{"formula": "IrRuBa2Ge2", "sg": "P-4m2", "xc": "r2SCAN+rVV10", "bulk modulus K [GPa]": 34}
{"formula": "magnesium oxide", "sg": "Fm-3m", "case": "B–Ga defect pair (B_Mg–Ga_Mg)", "xc": "hybrid DFT (HSE06)", "metastable (+2/+1) thermodynamic transition level above the valence band edge [eV]": 5.40, "metastable (+2/+1) thermodynamic transition level below the conduction band edge [eV]": 1.14, "metastable (+1/0) thermodynamic transition level above the valence band edge [eV]": 4.79, "metastable (+1/0) thermodynamic transition level below the conduction band edge [eV]": 1.76, "metastable (0/-1) thermodynamic transition level above the valence band edge [eV]": 5.99, "metastable (0/-1) thermodynamic transition level below the conduction band edge [eV]": 0.56}
{"formula": "Ga2Ca4Si5", "sg": "P2/m", "xc": "DFT (r2SCAN)", "unscreened Drude plasma energy [eV]": 3.50, "minimum Drude plasma frequency over polarization directions [eV]": 3.26, "energy of the lowest plasmon mode [eV]": 13.44, "solar absorptance α_s (opaque) [%]": 49, "T_vis of a 10 nm film [%]": 26, "hyperbolic bandwidth [eV]": 0.00}
{"formula": "Zr2PS2", "sg": "R-3m", "case": "sheet, 2 layers", "xc": "BEEF-vdW", "cleavage energy E_cl [J m-2]": 0.24}